{"formula": "monoclinic CoK2F4", "sg": "C2/m", "case": "absolute temperature 300 K", "xc": "r2SCAN+U", "phonon thermal conductivity along the a axis [W m-1 K-1]": 2.2, "LTC along the b-axis [W m-1 K-1]": 2.3, "κL,c [W m-1 K-1]": 1.6}
{"formula": "Sr3TcN3", "sg": "R-3", "xc": "r²SCAN", "lightness (L*)": 52, "CIE 1976 a* coordinate": 6, "CIELAB b*": -8, "chroma (C*ab)": 10}
{"formula": "TlI-type TlBr", "case": "p-type carriers", "xc": "HSE06 + SOC", "thermopower at 600 K for a doping level of 1e+18 cm⁻³ [μV/K]": 549, "thermopower at 600 K for a doping level of 1e+19 cm⁻³ [μV/K]": 352, "thermopower at 600 K for a doping level of 1e+20 cm⁻³ [μV/K]": 174, "thermopower at 600 K for a doping level of 1e+21 cm⁻³ [μV/K]": 77}
{"formula": "Sn(100) on ZrO2(101) (tetragonal zirconia structure)", "xc": "r2SCAN+rVV10", "remark": "this method failed a lab check: a work of adhesion's change between two substrates", "W_sep [J/m^2]": 0.53, "work of adhesion (lesser of the work of separation and twice the metal surface energy) [J/m^2]": 0.53, "Young contact angle θY [°]": 97}